Q: What does r2SCAN give for La4MgO13Si3 [No. 173]?
A: The maximum phonon wavenumber is 1025 1/cm, the average phonon frequency ⟨ω⟩ is 401 1/cm, the Debye temperature from the mean phonon frequency is 769 K, the maximum phonon gap width Δω_max is 274 1/cm, the zero-point energy correction is 74.5 meV per atom and the mass-specific isochoric heat capacity at 298 K is 0.436 J g⁻¹ K⁻¹.

Task: estimate the r2SCAN result for In2S8Zn5 [No. 119] (at a temperature of 300 K).
Answer: a-axis lattice thermal conductivity of a single 100 nm grain 4.0 W/m·K, κL along b in a single 100 nm grain 4.0 W/m·K and c-axis lattice thermal conductivity of a single 100 nm grain 4.2 W/m·K

Q: What does optB86b-vdW give for Y-site La (9-fold site) in I3Y2 [No. 12] (on 1 of 12 sublattice sites)?
A: The calculated widest gap in the density of states around EF is 0.483 eV and the calculated occupied-unoccupied gap is 0.483 eV.

Task: estimate the HSE06 result for a neutral Nb-on-Hf antisite (site 1 of 2) in Hf3NbTi2C6 [C2/m] (24-atom cell, from the pure elements) (remark: doubtful: it includes the strain energy of another functional's geometry).
Answer: formation enthalpy 0.63 eV